First-principles data

Task: estimate the r²SCAN+U result for Cs<sub>2</sub>Cu<sub>3</sub>VF<sub>12</sub> in #12.
Answer: electron mass (along b) 1.9 m_e and electron mass (at 2° from a) 7.2 m_e

Q: What does r²SCAN+rVV10 give for Na<sub>2</sub>Al<sub>2</sub>Si<sub>2</sub>Te<sub>2</sub>Se<sub>5</sub>S in #1?
A: The formation energy is -0.84 eV/atom.

Q: What does r²SCAN+U give for Ba<sub>3</sub>MnSn<sub>2</sub>O<sub>9</sub> in #164?
A: The mean on site force constant (Ba) is 130 N/m, the mean on site force constant (Mn) is 315 N/m, the mean on site force constant (Sn) is 388 N/m and the mean on site force constant (O) is 158 N/m.

Q: What does HSE06 give for KMnCrCl<sub>5</sub> in #15?
A: The calculated band gap is 3.09 eV.